DFT results

crystal  space group  functional  HSE06 Fermi surface complexity factor for electrons  m_e* (HSE06, lightest direction) [mₑ]  effective mass m* of electrons along the axis of largest mass from the HSE06 hybrid functional [mₑ]  HSE06 minimum direct CB1–CB2 splitting near the CBM [eV]  assured Fermi surface complexity factor for electrons from HSE06  assured m*_DOS,e (HSE06) [mₑ]
TlSe-type thallium indium telluride  -  hybrid DFT (HSE06)  4.7  0.29  0.33  0.85  1.8  0.49
Ba4In6O13  Iba2  hybrid DFT (HSE06)  1  0.29  0.32  1.53  1  0.30
NaLiCa4Sb2O2  P4/mmm, #123  hybrid DFT (HSE06)  1.2  0.11  0.40  1.25  1.2  0.24
CaIn2P2  P63/mmc, #194  hybrid DFT (HSE06)  2.9  0.23  0.31  0.12  2.9  0.58